Calculated properties

Compound; Space group; Method; Result
Al₂IrO₆; P4₂/mnm, #136; r2SCAN meta-GGA; "per-axis rms displacement of Al atoms from equilibrium at 0 K 0.043 angstrom; per-axis rms displacement of Ir atoms from equilibrium at 0 K 0.023 angstrom; per-axis rms displacement of O atoms from equilibrium at 0 K 0.049 angstrom"
Ag₂HgGeTe₄; I4̄, #82; r²SCAN+rVV10; "per-axis rms displacement of Ag atoms from equilibrium at 0 K 0.055 angstrom; per-axis rms displacement of Hg atoms from equilibrium at 0 K 0.049 angstrom; per-axis rms displacement of Ge atoms from equilibrium at 0 K 0.045 angstrom; per-axis rms displacement of Te atoms from equilibrium at 0 K 0.044 angstrom"
YS2; C2/m; r2SCAN meta-GGA; "per-axis rms displacement of Y atoms from equilibrium at 0 K 0.040 angstrom; per-axis rms displacement of S atoms from equilibrium at 0 K 0.051 angstrom"
La₂ScAlO₆; P2₁/c, #14; r2SCAN meta-GGA; "per-axis rms displacement of La atoms from equilibrium at 0 K 0.033 angstrom; per-axis rms displacement of Sc atoms from equilibrium at 0 K 0.037 angstrom; per-axis rms displacement of Al atoms from equilibrium at 0 K 0.042 angstrom; per-axis rms displacement of O atoms from equilibrium at 0 K 0.057 angstrom"
Sc3SnS6; R-3; r2SCAN meta-GGA; "per-axis rms displacement of Sc atoms from equilibrium at 0 K 0.048 angstrom; per-axis rms displacement of Sn atoms from equilibrium at 0 K 0.039 angstrom; per-axis rms displacement of S atoms from equilibrium at 0 K 0.053 angstrom"
ThSe₃; P2₁/m, #11; r²SCAN+rVV10; "per-axis rms displacement of Th atoms from equilibrium at 0 K 0.031 angstrom; per-axis rms displacement of Se atoms from equilibrium at 0 K 0.046 angstrom"
SrP₂O₆; P2₁/c, #14; r2SCAN meta-GGA; "per-axis rms displacement of Sr atoms from equilibrium at 0 K 0.043 angstrom; per-axis rms displacement of P atoms from equilibrium at 0 K 0.044 angstrom; per-axis rms displacement of O atoms from equilibrium at 0 K 0.063 angstrom"
Sr4Zn6F19; I23; r2SCAN meta-GGA; "per-axis rms displacement of Sr atoms from equilibrium at 0 K 0.043 angstrom; per-axis rms displacement of Zn atoms from equilibrium at 0 K 0.045 angstrom; per-axis rms displacement of F atoms from equilibrium at 0 K 0.066 angstrom"